Computed values

Nb₃TeI₇ (R3m, no. 160) by r2SCAN+rVV10 → unit cell volume (hexagonal axes) 1082 Å³, number of formula units Z 3, volume per atom 32.79 Å³
KNbTe₂ (R3m, no. 160) by r2SCAN+rVV10 → unit cell volume (hexagonal axes) 334.6 Å³, number of atoms in the cell 12, volume per atom 27.88 Å³
RbFeF3 (Pm-3m) by DFT-PBEsol (remark: not the ground state) → cell volume 70.62 Å³, number of formula units Z 1
Au₆Cu (P4/mmm, no. 123) by HISS+SOC → volume of the conventional unit cell 126.0 Å³, number of formula units Z 1
TaSiC₂ (P3m1, no. 156) by PET-OMat-S (machine-learned potential) → unit cell volume (Z = 2) 98.98 Å³
CuAgZnSiS2Te2 (C2) by DFT-HSE06 → unit-cell volume (16 atoms) 381.2 Å³
YBe2 (P6/mmm) by r2SCAN+rVV10 → cell volume V 50.25 Å³, number of formula units Z 1
PoCl₂ (Fm3̄m, no. 225) by DFT-r2SCAN → cell volume (Z = 4) 347.1 Å³
Mg₂CdZn₃S₆ (P3m1, no. 156) by DFT-r2SCAN → volume of the conventional unit cell (12 atoms) 208.3 Å³
CrB-type YSi by DFT-PBEsol → conventional cell volume (Z = 4) 168.3 Å³
TiGe₃C₄ (R3m, no. 160) by DFT-PBEsol → volume of the conventional unit cell (hexagonal axes, 24 atoms) 291.9 Å³
zinc-blende CdTe (F-43m) by DFT-PBEsol → volume of the unit cell (Z = 4) 275.0 Å³
Ni₂Si (Fm3̄m, no. 225) by DFT-HSE06 → cell volume (Z = 4) 144.4 Å³
K3Ba6Bi2SbO3 (C2/m) by DFT-HSE06 → unit-cell volume 934.5 Å³, number of atoms in the cell 30
NbVBr6 (I4/mmm) by DFT-PBEsol → unit cell volume 523.3 Å³, number of formula units Z 2
BaCu₂GeSe₂S₂ (P3₁21, no. 152) by DFT-HSE06 → conventional cell volume (Z = 3) 566.9 Å³
PdSnGe (P2₁/m, no. 11) by DFT-r2SCAN → volume of the conventional unit cell (Z = 4) 246.5 Å³, volume per atom 20.54 Å³
orthorhombic Mn₂B (Fddd, no. 70) by DFT-r2SCAN → volume of the unit cell (48 atoms) 439.7 Å³
HfMo₂Si₂C₅ (R3m, no. 160) by DFT-r2SCAN → volume of the unit cell (hexagonal axes, Z = 3) 373.2 Å³
PtNi₃Al₄ (Cmmm, no. 65) by MACE-MPA-0 (machine-learned potential) → conventional cell volume (16 atoms) 202.9 Å³
BaMg₂Ge₂O₇ (Cmcm, no. 63) by DFT-r2SCAN → unit cell volume (Z = 4) 729.1 Å³
CdCo₂O₃ (I4̄m2, no. 119) by PET-OMat-S (machine-learned potential) (remark: not the ground state) → unit cell volume (Z = 2) 164.3 Å³
HfGeSi₂O₈ (P222₁, no. 17) by DFT-PBE → cell volume (24 atoms) 257.0 Å³, volume per atom 10.71 Å³
Au₂CuSn₃ (P3̄m1, no. 164) by MACE-MPA-0 (machine-learned potential) → unit cell volume 268.0 Å³, number of atoms in the cell 12